Computed values

[DFT-r2SCAN] Al5 Ni6 Zn1 (Cmmm): energy width ΔE of the hyperbolic window = 0.00 eV, average interband ε₂ between 800 and 2500 nm = 4.7
[LDA (VWN)] Ga1 Ni1 Pt4(010) (Cmmm), 11.1-Å-thick slab (remark: doubtful: it includes the strain energy of another functional's geometry): γ_surf = 2.1 J/m2
[DFT-r2SCAN] Cu5 Pt6 Sc1 (P2/m): electronic DOS at the Fermi energy = 0.38 per eV per atom
[r2SCAN+rVV10] AuAsS (Pca21): electron effective mass m* (in-plane) = 0.34 m₀, electron DOS effective mass = 0.70 m₀, effective density of states for electrons at T = 300 K = 1.5e+19 per cm³, energy separation between the two lowest conduction bands = 0.14 eV, effective hole mass = 0.55 m₀, in-plane hole effective mass = 0.79 m₀
[r2SCAN+rVV10] Ag3 Se2 Te1 (P21/m): wavelength at the reflectance minimum = 640 nm, dip reflectivity R_dip = 28 %
[DFT-r2SCAN] As4 Ca2 Ni3 Sc1 (P-4m2): EFG tensor eigenvalue Vzz for Ca = 0.43 ×10²¹ V/m², electric field gradient asymmetry η at the calcium nucleus = 0.49, magnitude of the Ca quadrupole coupling constant = 0.428 MHz, max. NQR freq. (Ca) = 0.089 MHz, EFG tensor eigenvalue Vzz for Sc = 0.74 ×10²¹ V/m², electric field gradient asymmetry η at the scandium nucleus = 0.00
[r2SCAN+rVV10 with HSE06 band edges] half-Heusler LaPdBi, substitutional tin on the bismuth site: (0/−1) CTL above the VBM = 0.01 eV, (0/−1) CTL below the CBM = 0.47 eV
[DFT-r2SCAN] As1 F1 Mn1 Sr1 (P4/nmm), for T = 300 K: 50% quantile of the κL-weighted phonon frequency distribution = 62 cm^-1, 90% quantile of the κL-weighted phonon frequency distribution = 149 cm^-1
[DFT-HSE06] Cd1 Ce3 K3 S8 (C2/m): calculated minimum direct band gap = 1.39 eV
[r2SCAN+rVV10] Co1 Sc2 Tc1(210) (Fm-3m): γ_surf = 1.9 J/m2
[DFT-r2SCAN] Au1 In2 Na1(001) (Cmcm), outermost layer a half-occupied layer of NaAu, subsurface In: γ_surf = 0.8 J/m2
[DFT-r2SCAN] Ga2 Sn1 Zn2 (I4/mmm): unscreened intraband plasma energy = 8.50 eV, smallest principal Drude plasma energy ħω_p = 7.17 eV, lowest volume plasmon energy Ep = 13.44 eV, localised surface plasmon Q factor (−ε1/ε2) for 633 nm light = 1.1, αs (opaque sample) = 18 %, VLT (10 nm film) = 8 %